r²SCAN predicts that ZrCr₂ (space group Cmcm) has a largest phonon frequency in the Brillouin zone of 311 1/cm, a first moment of the normalized phonon density of states of 173 1/cm, a Debye temperature from the mean phonon frequency of 331 K, a largest gap in the phonon spectrum of 0 1/cm, a ZPE of 32.1 meV per atom and a cV(298 K) of 0.360 kJ/(kg K).

r2SCAN with spin–orbit coupling predicts that hole-type charge carriers in zinc blende InP has a maximum power factor divided by relaxation time at 300 K of 14 ×10¹⁰ W/(m K² s), a maximum power factor divided by relaxation time at 600 K of 41 ×10¹⁰ W/(m K² s) and a maximum power factor divided by relaxation time at 900 K of 75 ×10¹⁰ W/(m K² s).